According to r²SCAN, HfMoN2 (hafnium molybdenum nitride) [No. 62] has an imaginary part of the interband dielectric function at 0.5 eV of 31, an imaginary part of the interband dielectric function at 0.75 eV of 21, an imaginary part of the interband dielectric function at 1 eV of 14, an imaginary part of the interband dielectric function at 1.25 eV of 13, an imaginary part of the interband dielectric function at 1.5 eV of 13 and an imaginary part of the interband dielectric function at 2 eV of 12.
At the r²SCAN with HSE06 band edges level, a Ba vacancy in barium tetragermanate-type BaSi4O9 [No. 150] (under the most favorable growth conditions for the defect) (remark: further charges may be stable) shows a ΔE_f(q = +2) with the Fermi energy at the VBM of 4.58 eV, a ΔE_f(q = 0) with the Fermi energy at the VBM of 5.41 eV, a ΔE_f(q = -1) with the Fermi energy at the VBM of 5.79 eV and a ΔE_f(q = -2) with the Fermi energy at the VBM of 7.81 eV.
According to r²SCAN, Ag2CdPdF6 [C2/m] has an Ag 4d electron count per atom (filled states) of 9.9, a band center ε_4d − E_VBM of occupied Ag states of -1.24 eV, a Cd 4d electron count per atom (filled states) of 9.9, a band center ε_4d − E_VBM of occupied Cd states of -6.93 eV, a Pd 4d electron count per atom (filled states) of 8.4 and a band center ε_4d − E_VBM of occupied Pd states of -2.10 eV.
At the r²SCAN level, Sr6Zn2Bi intermetallic [No. 71] shows a magnetic moment per atom of 0.00 μ_B/atom.
At the HSE06 level, CsNa2Be6(BO3)5 [C2] shows a theoretical min. direct gap of 6.19 eV and a theoretical E_g^SOC of 6.19 eV.
At the r²SCAN + spin-orbit coupling level, K2VAs2 (potassium vanadium arsenide) [No. 72] shows a magnetocrystalline anisotropy K of 0.49 MJ/m³ and a magnetocrystalline anisotropy energy of 0.45 meV per magnetic atom.
According to r²SCAN+rVV10, Rb2AgSrI5 [Cmc21] has a cell volume per atom of 41.0 Å³/atom.
At the r²SCAN+U+rVV10 level, Cs2RbMn2Cl7 (cesium rubidium manganese chloride) [No. 139] shows a Cl 3p electron count per atom (filled states) of 5.7 and a band center ε_3p − E_VBM of occupied Cl states of -1.76 eV.
According to r²SCAN+rVV10, the ThGe(100)/PbS(100) interface (remark: this method failed a lab check: work of separation) has a separation work of 1.65 J/m^2.
According to HSE06, InBi intermetallic [No. 129] has a D(E) averaged from about 0.4 eV below to about 0.4 eV above E_F of 0.271 states/eV per atom.
At the r²SCAN+rVV10 level, Tl3Ho3PaS8 (thallium holmium protactinium sulfide) [No. 166] shows a Pa-site m_spin magnitude (incl. SOC, excl. 4f moments) of 0.85 μ_B.
At the r²SCAN level, LaMnRhP2 (lanthanum manganese rhodium phosphide) [No. 119] shows a B_0 of 100 GPa.